DFT results

AgCuCdSnS4 in #82 by HSE06 → conventional cell volume (Z = 2) 369.7 Å³, volume per atom 23.11 Å³
Sc3GaO in Pm-3m by r²SCAN-L → volume of the conventional unit cell 81.62 Å³, number of formula units Z 1